| formula | space group | method | result |
|---|---|---|---|
| La3Pt7B2 | R-3m | DFT-r2SCAN | ε_2 at 3 eV excluding the intraband (Drude) term 15; ε_2 at 5 eV excluding the intraband (Drude) term 8.3 |
| Hf4NbPd3 | P4/mmm | DFT-r2SCAN | ε_2 at 3 eV excluding the intraband (Drude) term 7.4; ε_2 at 5 eV excluding the intraband (Drude) term 11 |
| Heusler ScCu2In | - | DFT-r2SCAN | ε_2 at 0.5 eV excluding the intraband (Drude) term 21; ε_2 at 0.75 eV excluding the intraband (Drude) term 13; ε_2 at 1 eV excluding the intraband (Drude) term 12; ε_2 at 1.25 eV excluding the intraband (Drude) term 25; ε_2 at 1.5 eV excluding the intraband (Drude) term 24; ε_2 at 2 eV excluding the intraband (Drude) term 15 |
| Y6Pd2Zn | Immm | DFT-r2SCAN | ε_2 at 3 eV excluding the intraband (Drude) term 8.1; ε_2 at 5 eV excluding the intraband (Drude) term 5.9 |